tetragonal V5B2S (I4/mcm) by r2SCAN => density of states at the Fermi level 0.50 per eV per atom
MgTi2MnIr2Al2 (P-4m2) by r2SCAN => density of states at the Fermi level 0.24 per eV per atom
RhBiP (P21/c) by r2SCAN => density of states at the Fermi level 0.045 per eV per atom
monoclinic V2Pd8In (C2/m) by r2SCAN => density of states at the Fermi level 0.73 per eV per atom
La3NiIn11 (P4/mmm) by r2SCAN => density of states at the Fermi level 0.45 per eV per atom
trigonal V8Ga2C3N3 (P-3m1) by r2SCAN => density of states at the Fermi level 0.47 per eV per atom
La8ScIn2 (Immm) by r2SCAN => density of states at the Fermi level 1.03 per eV per atom
orthorhombic Y3Ag (Pnma) by r2SCAN => density of states at the Fermi level 0.64 per eV per atom
monoclinic Sn3Sb2Se (P21/c) by r2SCAN+rVV10 => density of states at the Fermi level 0.44 per eV per atom
orthorhombic La2NiPdSi4 (Amm2) by r2SCAN => density of states at the Fermi level 0.41 per eV per atom
CaTi2S4 (P-1) by r2SCAN => density of states at the Fermi level 0.20 per eV per atom
ScZr2Rh3 (P4/mmm) by r2SCAN => density of states at the Fermi level 0.81 per eV per atom
tetragonal Zr2Cu by r2SCAN => density of states at the Fermi level 0.53 per eV per atom
orthorhombic Ti4PtN2 (Cmcm) by r2SCAN => density of states at the Fermi level 0.55 per eV per atom
orthorhombic CaPd2Al10 (Cmcm) by r2SCAN => density of states at the Fermi level 0.34 per eV per atom
monoclinic Li3PaU2Se6 (C2/m) by r2SCAN => density of states at the Fermi level 0.41 per eV per atom
tetragonal Y4Ni3RuSi4 (P-4m2) by r2SCAN => density of states at the Fermi level 0.66 per eV per atom
orthorhombic SrCa2Cu (Cmcm) by r2SCAN => density of states at the Fermi level 0.92 per eV per atom
Y6C2TeS3 (C2/m) by r2SCAN => density of states at the Fermi level 0.30 per eV per atom
LaAgZn (Imm2) by r2SCAN => density of states at the Fermi level 0.60 per eV per atom
tetragonal La2CoNi3Si4 (P-4m2) by r2SCAN => density of states at the Fermi level 0.56 per eV per atom
rhombohedral Sr2CaPd6Pt3 (R-3m) by r2SCAN => density of states at the Fermi level 0.82 per eV per atom
tetragonal La2Ni3GaSi4 (P-4m2) by r2SCAN => density of states at the Fermi level 0.38 per eV per atom
monoclinic TaCrP4 (Cm) by r2SCAN => density of states at the Fermi level 0.25 per eV per atom
orthorhombic Sr3Pt5Al6 (Pmmn) by r2SCAN => density of states at the Fermi level 0.48 per eV per atom
BaSrMgZn (P4mm) by r2SCAN => density of states at the Fermi level 0.68 per eV per atom
monoclinic NbCo2B (P21/c) by r2SCAN => density of states at the Fermi level 0.45 per eV per atom
GdFeC2 (Amm2) by r2SCAN => density of states at the Fermi level 0.091 per eV per atom
tetragonal BaMnIrP2 (I-4m2) by r2SCAN => density of states at the Fermi level 0.29 per eV per atom
rhombohedral La3Co7Al2 (R-3m) by r2SCAN => density of states at the Fermi level 0.54 per eV per atom
rhombohedral Bi8Se3 (R-3m) by r2SCAN+rVV10 => density of states at the Fermi level 0.061 per eV per atom
NbTe2 (P63/mmc) by r2SCAN+rVV10 => density of states at the Fermi level 0.64 per eV per atom